DFT results

Compound; Space group; Theory; Result
ZrSi₂O₆; P3̄1m, trigonal; PBEsol; "unit cell volume 85.06 Å³; number of atoms in the cell 9"
GaAl₂NP₂; P3m1, trigonal; vdW-DF-C09; cell volume (6 atoms) 103.6 Å³